Formula & Symmetry & Case & Method & Result \\
\hline
CsSc19C14 & I4/m & - & r2SCAN & magnetization M 0.06 μ_B/atom \\
O7 S1 Te2 & No. 31 & hole carriers & r2SCAN + SOC & maximum S²σ/τ at 300 K 9.8 ×10¹⁰ W/(m K² s); maximum S²σ/τ at 600 K 19 ×10¹⁰ W/(m K² s); maximum S²σ/τ at 900 K 24 ×10¹⁰ W/(m K² s) \\
Ba1 O8 P2 Si1 & No. 12 & -1% uniaxial strain along [010] & PBEsol & frequency of the lowest Γ-point optical mode (negative values denote imaginary frequencies) 84.32 cm⁻¹; relative permittivity ε$_r$ (electronic contribution, averaged over directions) 2.901; n$_∞$ (orientational average) 1.703 \\
CuPt-type PdAg & - & - & r2SCAN & real dielectric function ε$_1$(633 nm) -6.8; imaginary part of the dielectric constant at a wavelength of 633 nm 15 \\
Ag3 F5 & No. 12 & - & r2SCAN & magnetization M 0.12 μ_B/atom \\
S2 Sb2 Se1 & No. 58 & - & PET-OMAD-S+D3(BJ) (machine-learned potential) & formation energy per atom -0.26 eV per atom \\
Al4 Au3 Ca2 Cu1 & No. 115 & - & r2SCAN & avg. Bader charge (Ca) 1.43 e; avg. Bader charge (Cu) -0.96 e; avg. Bader charge (Au) -2.70 e; avg. Bader charge (Al) 1.54 e \\
Mg3 S2 Se1 & No. 71 & selenium self-interstitial, in the growth that favours it most & r2SCAN with HSE06 band edges & energy of defect formation with the Fermi level at the gap centre 2.52 eV \\
As2 O8 Rb2 Th1 & No. 14 & - & r2SCAN & 4s-projected electron count per As site in the occupied bands 0.5; barycentre of the filled part of the As 4s band referenced to the valence band edge E$_v$ -7.43 eV; 4p-projected electron count per As site in the occupied bands 1.2; barycentre of the filled part of the As 4p band referenced to the valence band edge E$_v$ -3.98 eV; 2p-projected electron count per O site in the occupied bands 4.9; barycentre of the filled part of the O 2p band referenced to the valence band edge E$_v$ -1.66 eV \\
Ge2 O6 Zr1 & No. 162 & at 600 K & r2SCAN & lattice component of thermal conductivity (κ$_l$) 8.1 W/m·K; lattice thermal conductivity without isotope scattering 8.2 W/m·K; κ$_{lat}$ (grain size 100 nm) 6.1 W/m·K; lattice thermal diffusivity 2.3 mm²/s; constant-volume volumetric heat capacity ρc_v 3.60 MJ/(m³ K); heat-capacity-weighted anharmonic linewidth-to-frequency ratio in percent 2.8 \\
F12 Li3 Mg4 Na1 & No. 204 & - & r2SCAN & (V$_{xx}$ − V$_{yy}$)/V$_{zz}$ at the Mg site 0.00; magnitude of the Mg quadrupole coupling constant 0.400 MHz; frequency of the uppermost Mg NQR line 0.120 MHz; electric field gradient V$_{zz}$ at F 3.36 ×10²¹ V/m²; (V$_{xx}$ − V$_{yy}$)/V$_{zz}$ at the F site 0.61 \\
CaMgF4 & Cmc21 & - & r2SCAN & energy above the ground-state hull 63 meV per atom; cohesive energy E$_c$ 5.20 eV per atom; calculated density 3.15 g/cm3 \\